Task: estimate the r²SCAN result for PdGeO4 (I41md).
Answer: density 6.74 g cm⁻³, energy relative to competing phases 9 meV per atom and cohesive energy 4.32 eV/atom

Task: estimate the r2SCAN+U result for rhombohedral Mn3WO6 (R-3).
Answer: density 6.18 g cm⁻³ and energy relative to competing phases 14 meV per atom

Q: What does r2SCAN+rVV10 give for a-Al0.61Si0.39Ox (remark: a learned potential made the glass)?
A: The density is 2.747 g cm⁻³, the tensile modulus is 109.245 GPa, the average cation CN is 4.273, the average bond length d_avg is 1.737 Å and the E_form is -3.074 eV/atom.

Task: estimate the r²SCAN result for monoclinic KBaBO3 (C2/m).
Answer: density 4.22 g cm⁻³, energy relative to competing phases -10 meV per atom and cohesive energy 5.62 eV/atom

Q: What does r2SCAN+rVV10 give for Sr2BiTe (Cmcm)?
A: The density is 5.78 g cm⁻³.

Q: What does r2SCAN+U give for monoclinic La3AgMn4O12 (P2)?
A: The density is 6.78 g cm⁻³.

Q: What does r2SCAN+rVV10 give for monoclinic Ti2SnO6 (P2/c)?
A: The density is 5.34 g cm⁻³ and the cohesive energy is 6.26 eV/atom.

Q: What does r²SCAN give for Sc2TiN3 (C2/m)?
A: The density is 4.69 g cm⁻³, the energy relative to competing phases is 4 meV per atom, the cohesive energy is 6.62 eV/atom and the electronic density of states at the Fermi level N(EF) is 0.24 per eV per atom.

Q: What does r²SCAN give for orthorhombic Pu4C2Cl5 (Immm)?
A: The density is 7.91 g cm⁻³, the energy relative to competing phases is -25 meV per atom, the cohesive energy is 4.88 eV/atom and the electronic density of states at the Fermi level N(EF) is 0.47 per eV per atom.

Task: estimate the r²SCAN result for cubic VSi (P213).
Answer: density 5.02 g cm⁻³, energy relative to competing phases 104 meV per atom, cohesive energy 5.12 eV/atom and electronic density of states at the Fermi level N(EF) 0.42 per eV per atom

Q: What does r2SCAN+rVV10 give for monoclinic LuMgTiH7 (C2/m)?
A: The density is 4.85 g cm⁻³, the energy relative to competing phases is 45 meV per atom, the cohesive energy is 3.26 eV/atom and the electronic density of states at the Fermi level N(EF) is 0.10 per eV per atom.

Task: estimate the r2SCAN+rVV10 result for beta-TeO2 (Pbca).
Answer: density 5.80 g cm⁻³ and cohesive energy 3.85 eV/atom
In experiments on TeO2 (Pbca), the density is 5.9 g/cm³ (orthorhombic, 298 K). In experiments on TeO2 (P41212), the cohesive energy is 241.8 kcal/mol, or 3.495 eV per atom.

Task: estimate the r2SCAN+rVV10 result for LiCd2Al5Te10 (I-4).
Answer: density 4.77 g cm⁻³, energy relative to competing phases 8 meV per atom and cohesive energy 3.28 eV/atom

Task: estimate the r²SCAN result for Ca2Cu3AuAs4 (P-4m2).
Answer: density 6.91 g cm⁻³

Q: What does r2SCAN+rVV10 give for tetragonal NaCu3S2 (I-42d)?
A: The density is 4.61 g cm⁻³, the energy relative to competing phases is 50 meV per atom and the cohesive energy is 3.77 eV/atom.

Task: estimate the PBE0 result for triclinic Lu8InAl7O24 (P-1).
Answer: density 8.43 g cm⁻³ and energy relative to competing phases 44 meV per atom

Task: estimate the r²SCAN result for AuCu3-type ThSn3 (Pm-3m).
Answer: density 9.15 g cm⁻³, cohesive energy 4.35 eV/atom and electronic density of states at the Fermi level N(EF) 0.686 per eV per atom
Experimentally, it has a density of 9.3 g/cm³ (L12, 298 K, X-ray powder diffraction).

Task: estimate the r2SCAN+rVV10 result for amorphous hafnium lutetium silicon oxynitride (Hf0.85Lu0.09Si0.06O0.782N0.782) (remark: a learned potential made the glass).
Answer: density 9.61 g cm⁻³

Q: What does r²SCAN give for Co0.62B0.23Zr0.09Mo0.06 metallic glass (remark: a learned potential made the glass)?
A: The density is 8.128 g cm⁻³ and the E_form is -0.061 eV/atom.

Task: estimate the r2SCAN+rVV10 result for a-Si0.55P0.3K0.15Ox (remark: a learned potential made the glass; the cells have voids).
Answer: density 2.28 g cm⁻³

Q: What does r2SCAN+rVV10 give for Ca2AlGeO6 (Fm-3m)?
A: The density is 4.46 g cm⁻³, the energy relative to competing phases is 108 meV per atom, the cohesive energy is 5.67 eV/atom and the electronic density of states at the Fermi level N(EF) is 0.38 per eV per atom.

Task: estimate the r2SCAN+rVV10 result for a-Hf0.71Y0.19Si0.1Ox (remark: a learned potential made the glass).
Answer: density 8.045 g cm⁻³, tensile modulus 136.529 GPa, average cation CN 6.205, average bond length d_avg 2.119 Å and E_form -3.684 eV/atom

Q: What does r²SCAN give for tetragonal CaPt2AlSi (P4/nmm)?
A: The density is 9.01 g cm⁻³, the energy relative to competing phases is 1 meV per atom, the cohesive energy is 5.42 eV/atom and the electronic density of states at the Fermi level N(EF) is 0.52 per eV per atom.

Task: estimate the r²SCAN result for orthorhombic CaZrSe3 (Pnma).
Answer: density 4.84 g cm⁻³, energy relative to competing phases 65 meV per atom and cohesive energy 4.88 eV/atom

Task: estimate the PBEsol result for orthorhombic FeCoMn (Pnma).
Answer: density 9.446 g cm⁻³, ⟨dNN⟩ 2.385 Å, cell parameter a 4.233 Å, b-axis lattice constant 3.856 Å, unit-cell edge length c 7.311 Å and average nearest-neighbor distance at the 12-coordinate Mn site 2.416 Å

Q: What does r²SCAN give for 8H-SiC?
A: The density is 3.22 g cm⁻³, the energy relative to competing phases is -300 meV per atom and the cohesive energy is 6.44 eV/atom.
When SiC (6H, P63mc) is measured, the density is 3.21 g/cm³. When SiC (phase not stated) is measured, the cohesive energy is 6.34 eV per atom (bulk 3D crystal).

Q: What does r²SCAN give for tetragonal In2Ge2O7 (P43212)?
A: The density is 6.077 g cm⁻³, the ⟨dNN⟩ is 1.825 Å, the cell parameter a is 6.670 Å, the unit-cell edge length c is 11.96 Å and the average nearest-neighbor distance at the 7-coordinate In site is 2.251 Å.

Q: What does r²SCAN give for tetragonal Mg2MnNi4Sn (I4/mmm)?
A: The density is 6.94 g cm⁻³, the cohesive energy is 3.74 eV/atom and the electronic density of states at the Fermi level N(EF) is 0.51 per eV per atom.

Task: estimate the r²SCAN result for tetragonal Mn5Ga2Al (I4/mmm).
Answer: density 6.52 g cm⁻³

Task: estimate the HSE06+D3 result for PbBi7O8Cl8 (P4mm) (no spin).
Answer: density 7.93 g cm⁻³

Task: estimate the r²SCAN result for tetragonal Li3AuTl2 (P4/mmm).
Answer: density 9.39 g cm⁻³, energy relative to competing phases -3 meV per atom, cohesive energy 2.40 eV/atom and electronic density of states at the Fermi level N(EF) 0.29 per eV per atom

Q: What does r2SCAN+rVV10 give for amorphous silicon zirconium oxynitride (Si0.9Zr0.1O1.455N0.364) (remark: a learned potential made the glass)?
A: The density is 2.733 g cm⁻³, the tensile modulus is 95.322 GPa, the average cation CN is 4.117, the average bond length d_avg is 1.705 Å and the E_form is -2.552 eV/atom.